Computed values

r2SCAN+rVV10 predicts that glassy As13Te56S31 (remark: a learned potential made the glass; this method failed its lab check; its conductivities tend to be low) has a harmonic Allen-Feldman heat conductivity at 300 K of 0.140 W m⁻¹ K⁻¹ and a thermal diffusivity (300 K) of 0.113 mm²/s.
r2SCAN+rVV10 gives glassy Si37Se63 (remark: a learned potential made the glass; this method failed its lab check; its conductivities tend to be low) a harmonic Allen-Feldman heat conductivity at 300 K of 0.173 W m⁻¹ K⁻¹ and a thermal diffusivity (300 K) of 0.143 mm²/s.
r2SCAN+rVV10 predicts that amorphous Si23Te77 (remark: a learned potential made the glass; this method failed its lab check; its conductivities tend to be low) has a harmonic Allen-Feldman heat conductivity at 300 K of 0.113 W m⁻¹ K⁻¹ and a thermal diffusivity (300 K) of 0.105 mm²/s.
r2SCAN+rVV10 predicts that glassy (Al2O3)0.385(SiO2)0.462(Y2O3)0.154 (remark: a learned potential made the glass; this method failed its lab check; its conductivities tend to be low) has a harmonic Allen-Feldman heat conductivity at 300 K of 0.932 W m⁻¹ K⁻¹ and a thermal diffusivity (300 K) of 0.436 mm²/s.